Computed values

Formula	Symmetry	Theory	Result
SrFeC	P4/nmm, No. 129	r2SCAN+rVV10	volume of the unit cell 108.6 Å³; number of formula units Z 2; volume per atom 18.10 Å³
NbTi3N4	Cmmm, No. 65	GGA-PBE	volume of the unit cell 159.6 Å³; number of formula units Z 2; volume per atom 9.977 Å³
FeSi-type PtAl	-	PET-MAD-S 1.6 (machine-learned potential)	volume of the unit cell 116.4 Å³; number of atoms in the cell 8
Zr2SiC	P63/mmc, No. 194	r²SCAN	volume of the unit cell (Z = 2) 129.8 Å³
Nb2WSe2S4	Cm, No. 8	rVV10	volume of the unit cell (Z = 2) 373.8 Å³
Mg2WO5	Cmcm, No. 63	SevenNet-0 (machine-learned potential)	volume of the unit cell (Z = 4) 402.4 Å³
Rh5Sn	C2/m, No. 12	r²SCAN	volume of the unit cell 176.5 Å³; number of atoms in the cell 12
Zr2AlC MAX phase	-	GGA-PBEsol	volume of the unit cell (8 atoms) 136.0 Å³
Ca5Cu2In	I4/mcm, No. 140	r²SCAN	volume of the unit cell (Z = 4) 919.0 Å³; volume per atom 28.72 Å³
MnP-type vanadium(II) sulfide	-	r²SCAN	volume of the unit cell (Z = 4) 108.1 Å³
ScRu4Ga4	I4/mmm, No. 139	r²SCAN	volume of the unit cell 279.4 Å³; number of atoms in the cell 18; volume per atom 15.52 Å³
ZnSn2O5	Cmcm	HSE	volume of the unit cell (Z = 4) 417.0 Å³
YScAlN3	Imm2, No. 44	PET-MAD-S 1.6 (machine-learned potential)	volume of the unit cell 139.1 Å³; number of formula units Z 2
Zr7Ta	Fm-3m	r²SCAN	volume of the unit cell 720.6 Å³; number of atoms in the cell 32
ZrTi2NiPd3As4	Pm, No. 6	r²SCAN	volume of the unit cell (Z = 1) 183.9 Å³
HgZn3S2Te2	P3m1, No. 156	WC	volume of the unit cell 197.8 Å³; number of atoms in the cell 8
NaNi2AlO6	P2/m, No. 10	r2SCAN+rVV10	volume of the unit cell (Z = 2) 220.8 Å³
Al4P3As	Amm2, No. 38	PBE+D3(BJ)	volume of the unit cell 334.4 Å³; number of formula units Z 2; volume per atom 20.90 Å³
CaScInO4	Cmc21	PBE0-1/3	volume of the unit cell (Z = 4) 339.1 Å³
YScInN3	P3m1	GGA-PBEsol	volume of the unit cell 75.98 Å³; number of formula units Z 1
BaMgSi	Pnma, No. 62	r2SCAN+rVV10	volume of the unit cell (12 atoms) 329.0 Å³
InAl4P5	R3m	r²SCAN	volume of the unit cell (hexagonal axes) 645.7 Å³; number of formula units Z 3; volume per atom 21.52 Å³
MoRu3Si2	P4/mmm, No. 123	LDA	volume of the unit cell (6 atoms) 76.40 Å³
Cs2SnPbI6	Pmn21, No. 31	GGA-PBE	volume of the unit cell 957.7 Å³; number of formula units Z 2; volume per atom 47.89 Å³